Simulation summary

## rhombohedral BaGaPt2 (space group R-3m, #166)
r2SCAN meta-GGA results
energy above hull: 57 meV/atom
cohesive energy: 4.91 eV/atom
states at Fermi level: 0.44 per eV per atom
unenhanced Sommerfeld coefficient: 4.12 mJ/(mol K²)
density: 10.46 g/cm³
formation energy with spin-orbit coupling: -0.811 eV/atom

## hexagonal IrMg3Pd2Sn3 (space group P-62m, #189)
r2SCAN meta-GGA results
energy above hull: 99 meV/atom
cohesive energy: 3.78 eV/atom
states at Fermi level: 0.31 per eV per atom
unenhanced Sommerfeld coefficient: 6.57 mJ/(mol K²)
density: 8.35 g/cm³
formation energy with spin-orbit coupling: -0.410 eV/atom

## monoclinic Au2NiSn4 (space group C2/m, #12)
r2SCAN meta-GGA results
energy above hull: 7 meV/atom
cohesive energy: 3.65 eV/atom
states at Fermi level: 0.36 per eV per atom
unenhanced Sommerfeld coefficient: 5.88 mJ/(mol K²)
density: 10.08 g/cm³
formation energy with spin-orbit coupling: -0.155 eV/atom

## monoclinic F8K2Pd (space group C2/m, #12)
r2SCAN meta-GGA results
energy above hull: 99 meV/atom
cohesive energy: 2.99 eV/atom
states at Fermi level: 0.80 per eV per atom
unenhanced Sommerfeld coefficient: 20.8 mJ/(mol K²)
density: 2.88 g/cm³